CaBi7Ti6O24 [P1, triclinic] / DFT (r2SCAN) / compression modulus 88 GPa
Na3MnCr2O6 [C2/m, monoclinic] / r²SCAN+U / Cr quadrupolar coupling magnitude 9.01 MHz / highest NQR transition frequency for Cr 4.70 MHz
SiSeS [Ima2, orthorhombic], valence-band holes / HSE06+SOC / peak thermoelectric power factor per relaxation time at 300 K 12 ×10¹⁰ W/(m K² s) / peak thermoelectric power factor per relaxation time at 600 K 22 ×10¹⁰ W/(m K² s) / peak thermoelectric power factor per relaxation time at 900 K 29 ×10¹⁰ W/(m K² s)
Sr2Ir3Rh [R-3m, rhombohedral] / PET-OMat-S (machine-learned potential) / heat of formation -0.26 eV per atom
SrAu2Sn [P63/mmc] / DFT (r2SCAN) / average Bader volume per Sr atom 19.2 Å3 / average Bader volume per Au atom 28.0 Å3 / average Bader volume per Sn atom 25.7 Å3
Ba2MnScSe5 [Cmc21, orthorhombic] / r²SCAN+rVV10 / stiffness coefficient c44 11.1 GPa / stiffness coefficient c55 33.6 GPa / stiffness coefficient c66 25.3 GPa
Sr3AuIn3Ge2 [P-62m, hexagonal] / DFT (r2SCAN) / N(E_F) with SOC 0.21 per eV per atom
GaUI6 [C2/m, monoclinic] / r²SCAN+rVV10 / maximum spin moment within an atomic sphere 1.86 μB
film of MgPdF6(0001) [R-3] on Ca3BN3(110) [P4/mmm] / r²SCAN+rVV10 / work of separation 2.64 J/m² / d_min (film–substrate) 1.61 Å
Ti6Sn2O [I4/mmm, tetragonal] / DFT (r2SCAN) / absolute value of the spin moment μ_S at the Ti site (SOC included) 0.49 μB
SrCaCuSb2 [Cmc21, orthorhombic] / r²SCAN+rVV10 / stiffness coefficient c11 96.6 GPa / stiffness coefficient c12 40.2 GPa / stiffness coefficient c13 31.5 GPa / stiffness coefficient c22 80.4 GPa / stiffness coefficient c23 24.8 GPa / stiffness coefficient c33 47.6 GPa
Ru7Ir [P4/mmm, tetragonal] / DFT (r2SCAN) (remark: doubtful) / mean atomic volume 14.3 Å³ per atom